Simulation summary

Compound  Symmetry  Functional  Result
FePt5  Cmmm  PET-OMat-S (machine-learned potential)  cell volume (Z = 2) 181.6 Å³
rhombohedral B$_{5}$N$_{2}$P$_{2}$As  R3m, no. 160  DFT (PBEsol)  cell volume (hexagonal axes) 290.7 Å³; number of atoms in the cell 30; volume per atom 9.692 Å³
rhombohedral AlBP$_{2}$  R3m, no. 160  DFT (PBEsol)  cell volume (hexagonal axes, Z = 6) 378.9 Å³
tetragonal WMoCuAl5  P4/mmm, No. 123  SevenNet-l3i5 (machine-learned potential)  cell volume 118.3 Å³; number of formula units Z 1
rhombohedral Sc$_{2}$CS  R$\bar{3}$m, no. 166  DFT (r2SCAN)  cell volume (hexagonal axes, Z = 3) 183.1 Å³
triclinic TcIn$_{14}$MgO$_{24}$  P1, no. 1  DFT (r2SCAN)  cell volume (40 atoms) 514.0 Å³
cubic CuIrSc$_{2}$  Fm$\bar{3}$m, no. 225  vdW-DF-cx  cell volume (16 atoms) 262.5 Å³; volume per atom 16.41 Å³
orthorhombic MnMg$_{2}$N$_{2}$  Ibca, no. 73  r²SCAN+rVV10  cell volume 952.8 Å³; number of atoms in the cell 80
Ca4SbAs  P4/mmm  DFT (r2SCAN)  cell volume (6 atoms) 184.7 Å³
monoclinic NiSiO$_{3}$  C2/c, no. 15  r²SCAN+U  cell volume 429.2 Å³; number of atoms in the cell 40; volume per atom 10.73 Å³
rhombohedral Al$_{3}$Ni$_{4}$Mn  R$\bar{3}$m, no. 166  DFT (r2SCAN)  cell volume (hexagonal axes) 284.4 Å³; number of atoms in the cell 24
YAH (AlYO$_{3}$)  -  DFT (PBE)  cell volume (10 atoms) 120.3 Å³